Computed values

Zr2Sn [I4/mcm]
functional: MACE-MPA-0 (machine-learned potential)
conventional cell volume (12 atoms): 273.4 Å³
volume per atom: 22.78 Å³

SrTiO3 [R3m]
functional: PET-MAD-S 1.6+D3(BJ) (machine-learned potential)
conventional cell volume (hexagonal axes): 177.1 Å³
number of formula units Z: 3

CaCu2Si [R-3m, no. 166]
functional: hybrid DFT (HSE06)
conventional cell volume (hexagonal axes): 219.2 Å³
number of formula units Z: 3

CaMgAg2Al2 [P-3m1, no. 164]
functional: SevenNet-0 (machine-learned potential)
remark: doubtful: it relaxed to a cell whose proportions differ from the given one's by over 8%
conventional cell volume (Z = 1): 123.4 Å³

CdTe (cadmium(II) telluride) [P63/mmc, no. 194]
functional: PET-OMat-S (machine-learned potential)
conventional cell volume (4 atoms): 117.1 Å³

Co4Ni5Pt [Amm2]
functional: PET-OMat-S (machine-learned potential)
conventional cell volume (Z = 2): 227.3 Å³

antiperovskite La3AlN [Pm-3m]
functional: r2SCAN+rVV10
conventional cell volume: 131.3 Å³
number of atoms in the cell: 5
volume per atom: 26.26 Å³

YCuS2 [P-421m, no. 113]
functional: DFT (PBEsol)
conventional cell volume: 158.6 Å³
number of atoms in the cell: 8